First-principles data

Ga$_3$Al$_5$As$_3$Sb$_5$ (R3m, no. 160) was studied in vdW-DF2, where its unit-cell volume (hexagonal axes) equals 1428 Å³ and its number of formula units Z equals 3.